With PET-OMat-S (machine-learned potential), we obtain for Cd2SbBr (P3m1, No. 156) a cell volume of 149.2 Å³ and a number of formula units Z of 1. Calculations on Cu2ZnSnS4 (I-42m) with r²SCAN yield a unit cell volume of 317.0 Å³ and a number of atoms in the cell of 16. Calculations on ZnCrF8 (R-3, No. 148) with r²SCAN+rVV10 yield a cell volume V (hexagonal axes, 30 atoms) of 351.0 Å³ and a volume per atom of 11.70 Å³. With r²SCAN+U, we obtain for NiMn2TeO6 (R3, No. 146) a conventional cell volume (hexagonal axes) of 340.2 Å³ and a number of formula units Z of 3. Calculations on KSrCO3F (P-6m2) with SevenNet-0 (machine-learned potential) yield a conventional cell volume of 116.8 Å³, a number of formula units Z of 1 and a volume per atom of 16.68 Å³. Calculations on TiMoRu (P4/nmm, No. 129) with SevenNet-l3i5 (machine-learned potential) yield a unit cell volume of 91.07 Å³ and a number of atoms in the cell of 6. Calculations on AgNi(SO4)2 (R-3, No. 148) with r²SCAN yield a unit-cell volume (hexagonal axes, Z = 3) of 409.7 Å³. Calculations on SnGe7Si4 (P3m1, No. 156) with GFN1-xTB (tight binding) yield a cell volume of 289.4 Å³, a number of atoms in the cell of 12 and a volume per atom of 24.12 Å³. Calculations on NdVO3 (Pnma, No. 62) with r²SCAN+U+rVV10 yield a volume of the unit cell of 235.8 Å³, a number of formula units Z of 4 and a volume per atom of 11.79 Å³. Calculations on Sc3In2GaN6 (P3m1, No. 156) with HISS yield a unit cell volume of 167.9 Å³, a number of atoms in the cell of 12 and a volume per atom of 13.99 Å³. With GGA-PBEsol, we obtain for CrPtTe2 (P-3m1) a unit cell volume (Z = 1) of 84.42 Å³ and a volume per atom of 21.10 Å³. Calculations on CO2 (P42/mnm, No. 136) with optB88-vdW yield a unit cell volume (6 atoms) of 82.26 Å³. Calculations on Sc6PtSe2 (P-62m) with GGA-PBEsol yield a cell volume of 175.6 Å³, a number of atoms in the cell of 9 and a volume per atom of 19.52 Å³. With r²SCAN, we obtain for BaPd2Ge (Pmmn, No. 59) a volume of the conventional unit cell of 189.0 Å³ and a number of formula units Z of 2. With r²SCAN, we obtain for Mg4Ru2AlIn (C2/m) a cell volume of 588.0 Å³ and a number of atoms in the cell of 32. With r²SCAN, we obtain for CsK(ClO4)2 (R-3m, No. 166) a conventional cell volume (hexagonal axes) of 617.8 Å³ and a number of atoms in the cell of 36.